DFT results

r2SCAN gives delafossite YCuO2 in R-3m (+2% biaxial strain in the (11-20) plane) a lowest zone-center optical phonon frequency (negative if imaginary) of 125.3 cm⁻¹, a one-third of the trace of the high-frequency dielectric tensor of 4.581 and a polarization-averaged long-wavelength refractive index of 2.140. r2SCAN predicts that LaRu2GeN in Cmcm has an ε″ (interband, 3 eV) of 14 and an ε″ (interband, 5 eV) of 7.1. r2SCAN+rVV10 gives BiLa₄Te₂S in P2/m an average volume per atom of 32.3 Å3/atom. r2SCAN predicts that AlZn₂AuBa in Imm2 has an electric field gradient (EFG) V_zz at barium nuclei of -2.64 ×10²¹ V/m², an electric field gradient asymmetry η at the barium nucleus of 0.42, a magnitude of C_Q(Ba) of 15.1 MHz, a highest nuclear quadrupole resonance frequency of barium of 7.74 MHz, an electric field gradient (EFG) V_zz at aluminum nuclei of -0.96 ×10²¹ V/m² and an electric field gradient asymmetry η at the aluminum nucleus of 0.15. PBEsol gives tetragonal YOF (remark: without LO-TO splitting) a highest Γ-point phonon frequency of 541 cm⁻¹. r2SCAN shifted to the HSE06 gap gives CuCeRb₂F₈ in P1̄ a long-wavelength limit of the optical refractive index n_∞ of 1.57, an electronic dielectric constant of 2.48, a refractive index at 589 nm of 1.61, a birefringence Δn at long wavelengths of 0.080, a Δn at 589 nm of 0.115 and an Abbe number of 18. HSE06 gives AlGaLi₂Se₄ in I4̄2m an E_form of -1.12 eV per atom. r2SCAN+SOC predicts that conduction electrons in BaO in P6₃/mmc has a peak τ-scaled power factor σS²/τ at 300 K under the constraint abs(S) ≥ 100 μV K⁻¹ of 2.9 ×10¹⁰ W/(m K² s) and a peak τ-scaled power factor σS²/τ at 600 K under the constraint abs(S) ≥ 100 μV K⁻¹ of 22 ×10¹⁰ W/(m K² s).